Crystal, Space group, Method, Result
V6AsP, "Pm-3, cubic", DFT-r2SCAN, unit-cell volume (8 atoms) 101.1 Å³
TiNb3Co7Cu, "R3m, rhombohedral", DFT-PBEsol, unit-cell volume (hexagonal axes) 441.6 Å³; number of formula units Z 3
MoSi2-type Zr2Pd, I4/mmm, DFT-PBEsol, unit-cell volume 116.5 Å³; number of formula units Z 2
BaAu2Ni, "R-3m, rhombohedral", DFT (LDA), unit-cell volume (hexagonal axes) 271.4 Å³; number of formula units Z 3
Mg4Pt2GaPb, "P-6m2, hexagonal", MACE-MPA-0 (machine-learned potential), unit-cell volume 157.0 Å³; number of atoms in the cell 8; volume per atom 19.63 Å³
BaRhCoAs2, "I-4m2, tetragonal", DFT-HSE06, unit-cell volume 200.1 Å³; number of atoms in the cell 10
FePtNi6, P4/mmm, MACE-MPA-0 (machine-learned potential), unit-cell volume (8 atoms) 93.72 Å³
WMoC, I-4m2, SevenNet-l3i5 (machine-learned potential), unit-cell volume 151.8 Å³; number of formula units Z 4
MgSc4Al5, "P4/mmm, tetragonal", PET-OMAD-S (machine-learned potential), unit-cell volume 188.0 Å³; number of atoms in the cell 10
CaSn2, "R-3m, rhombohedral", DFT-PBEsol, unit-cell volume (hexagonal axes) 274.2 Å³; number of atoms in the cell 9; volume per atom 30.46 Å³
La3Mg2In, Cmmm, DFT-r2SCAN, unit-cell volume 376.3 Å³; number of formula units Z 2; volume per atom 31.36 Å³
InGaAlAs3, "Imm2, orthorhombic", DFT (LDA), unit-cell volume 287.4 Å³; number of atoms in the cell 12
Cu7Ag2Au2, "P-1, triclinic", DFT-r2SCAN, unit-cell volume 154.9 Å³; number of formula units Z 1
CuCoScF7, "P1, triclinic", r2SCAN+U, unit-cell volume (80 atoms) 979.2 Å³
Mo6Co7, "R-3m, rhombohedral", MACE-MPA-0 (machine-learned potential), unit-cell volume (hexagonal axes) 491.6 Å³; number of atoms in the cell 39; volume per atom 12.60 Å³
Li2MoO3(TeO3), "P21/c, monoclinic", BLYP, unit-cell volume 533.6 Å³; number of atoms in the cell 40
chalcopyrite InAlAs2, I-42d, DFT-HSE06, unit-cell volume 407.2 Å³; number of atoms in the cell 16
A-type Gd2O3, -, DFT-PBE, unit-cell volume 72.33 Å³; number of formula units Z 1; volume per atom 14.47 Å³
K2SCl6, "Fm-3m, cubic", DFT-r2SCAN, unit-cell volume (Z = 4) 916.6 Å³
TlGa2Sb3, "I-4m2, tetragonal", DFT (LDA), unit-cell volume (Z = 2) 363.7 Å³
MoSi2, Fddd, DFT-r2SCAN, unit-cell volume (Z = 8) 319.2 Å³
layered hexagonal MgMoN2, -, DFT-PBEsol, unit-cell volume (8 atoms) 76.46 Å³; volume per atom 9.558 Å³
Be2PdS3, P-4m2, DFT-HSE06, unit-cell volume 188.9 Å³; number of formula units Z 2; volume per atom 15.74 Å³
RbMg2Cd2Sb3, "P-4m2, tetragonal", r2SCAN+rVV10, unit-cell volume (Z = 1) 245.2 Å³